Simulation summary

MgPbS6Sn4 (space group P2/m) by DFT-r2SCAN => unit cell volume 288.6 Å³, number of formula units Z 1
Al9NbTa2 (space group Fmmm) by DFT-PBE => volume of the unit cell (48 atoms) 767.5 Å³
Cu3NbNiPt (space group R3m) by SevenNet-0 (machine-learned potential) => volume of the unit cell (hexagonal axes) 233.6 Å³, number of formula units Z 3
CaCu3O4 (space group Pm-3n) by DFT-r2SCAN => conventional cell volume (16 atoms) 170.4 Å³
As2HRbZn2 (space group I4mm) by DFT-r2SCAN => volume of the conventional unit cell (Z = 2) 255.8 Å³
Fe3Mn3Ni2Pt2 (space group P4mm) by DFT-HSE06 (remark: doubtful: it relaxed to a cell whose proportions differ from the given one's by over 8%) => conventional cell volume 137.5 Å³, number of formula units Z 1
CuGeNiSr (space group P6_3mc) by DFT-PBEsol => unit-cell volume (Z = 2) 154.4 Å³
MoMn3Ge2C2 (space group P3m1) by r2SCAN+rVV10 => volume of the conventional unit cell (8 atoms) 92.76 Å³
TmSiO (space group P63mc) by DFT-r2SCAN => cell volume 197.2 Å³, number of formula units Z 4
Mg2Mn2Nb2O9 (space group P-3c1) by PBE+U => conventional cell volume (Z = 2) 350.4 Å³
InTe (space group Pnnm) by AM05 (remark: doubtful: it relaxed to a cell whose proportions differ from the given one's by over 8%) => cell volume 243.3 Å³, number of formula units Z 4, volume per atom 30.41 Å³
Ac2MnNiO6 (space group Fm-3m) by r2SCAN+U => volume of the conventional unit cell (40 atoms) 484.4 Å³
AlCdF7Mn (space group P2_1/m) by r2SCAN+U => cell volume V (20 atoms) 277.6 Å³
GaIrS (space group Pmn2_1) by DFT-PBEsol => volume of the unit cell (Z = 2) 95.64 Å³, volume per atom 15.94 Å³
AgAlSe2SiTe2 (space group C2) by DFT (LDA) => conventional cell volume 360.9 Å³, number of formula units Z 2
HfN3Ta (space group R-3) by HSE06+D3 => cell volume (hexagonal axes, Z = 6) 351.9 Å³, volume per atom 11.73 Å³
L10 AuPd by DFT-r2SCAN => conventional cell volume (2 atoms) 32.32 Å³
CeRu2CP (space group Cmcm) by DFT-r2SCAN => unit-cell volume (Z = 4) 299.7 Å³
As2O2Se (space group I4/mmm) by MS0 => unit cell volume (Z = 2) 141.7 Å³
fcc Pd by DFT-PBEsol => volume of the conventional unit cell 58.10 Å³, number of atoms in the cell 4, volume per atom 14.53 Å³
BaO2Sn (space group P4mm) by DFT (LDA) => cell volume V 69.00 Å³, number of formula units Z 1
HAsO3 (space group P-1) by r2SCAN+D4 => unit cell volume 92.70 Å³, number of formula units Z 2, volume per atom 9.270 Å³
GaO3Y (space group R3c) by MACE-MPA-0 (machine-learned potential) => cell volume (hexagonal axes, 30 atoms) 352.9 Å³
Cs2MoOF5 (space group I4mm) by DFT-HSE06 => unit cell volume (18 atoms) 401.7 Å³, volume per atom 22.31 Å³
BaFLiNb2O6 (space group I-4m2) by DFT-r2SCAN => unit cell volume 309.5 Å³, number of atoms in the cell 22, volume per atom 14.07 Å³
BeMg5NiSe8 (space group Immm) by PET-MAD-S 1.6 (machine-learned potential) => volume of the unit cell 610.7 Å³, number of formula units Z 2
O2Se (space group Ama2) by r2SCAN+rVV10 => unit cell volume 166.9 Å³, number of atoms in the cell 12
RbLa(CN2)2 (space group R-3m) by r2SCAN+rVV10 => unit cell volume (hexagonal axes, 24 atoms) 448.1 Å³
Al2CuIr (space group Cmme) by SevenNet-l3i5 (machine-learned potential) => volume of the conventional unit cell (16 atoms) 217.3 Å³, volume per atom 13.58 Å³
CsO6ScSe2 (space group Pnma) by RPBE (remark: it relaxed far from the starting structure) => volume of the unit cell (Z = 4) 796.0 Å³, volume per atom 19.90 Å³
As2CS3Y6 (space group C2/m) by DFT-r2SCAN => unit cell volume (24 atoms) 522.5 Å³
Ir2Sc3Zn (space group P4/mmm) by HISS => cell volume V (Z = 1) 102.5 Å³